Calculated properties

Formula  Space group  Functional  Result
Tl2SnH5F  I4mm, #107  LDA  unit cell volume 256.7 Å³; number of atoms in the cell 18; volume per atom 14.26 Å³
Mg3HfNi4  P4/mmm, #123  r2SCAN  unit cell volume 116.2 Å³; number of formula units Z 1; volume per atom 14.52 Å³
Ba3BiBO3  P63/mmc, #194  r²SCAN+rVV10  unit cell volume (Z = 2) 397.9 Å³
TiNb5Mo6  Immm  PBEsol  unit cell volume 387.1 Å³; number of atoms in the cell 24
Ti2PdCoZn2In2  P-4m2, #115  PBEsol  unit cell volume (Z = 1) 122.1 Å³
Sc5InN6  Pmmm, #47  r2SCAN  unit cell volume 139.1 Å³; number of atoms in the cell 12
TiNi2Al3  P-3m1  PBE  unit cell volume 84.06 Å³; number of atoms in the cell 6; volume per atom 14.01 Å³
Ca3La2  R-3m, #166  r2SCAN  unit cell volume (hexagonal axes) 625.9 Å³; number of atoms in the cell 15
AuIn  P4/mmm  PET-OMat-S (machine-learned potential)  unit cell volume 42.81 Å³; number of formula units Z 1; volume per atom 21.40 Å³
rock salt MgTe  -  PBEsol  unit cell volume (8 atoms) 206.0 Å³; volume per atom 25.75 Å³
AlB3N3P  Pmm2  GFN1-xTB (tight binding)  unit cell volume (Z = 1) 93.78 Å³; volume per atom 11.72 Å³
MgScAlO4  P21/m  r2SCAN  unit cell volume 151.2 Å³; number of atoms in the cell 14; volume per atom 10.80 Å³
Sc3Ru2Ga  P4/mmm  r2SCAN  unit cell volume 102.8 Å³; number of atoms in the cell 6
beta-Al2TiO5  Cmcm  r²SCAN+rVV10  unit cell volume 322.9 Å³; number of atoms in the cell 32
Cd3ZnTeSe3  Amm2, #38  PET-OMAD-S+D3(BJ) (machine-learned potential)  unit cell volume 434.1 Å³; number of atoms in the cell 16
MgSn5O6  P4mm, #99  PBE+D3(BJ)  unit cell volume 208.0 Å³; number of formula units Z 1